[r2SCAN] O5 Tl4 W1 (space group I4/m): unit cell volume (Z = 2) = 363.0 Å³
[PET-OMat-S (machine-learned potential)] Ag1 Nb3 (space group Pm-3n): unit cell volume (8 atoms) = 145.2 Å³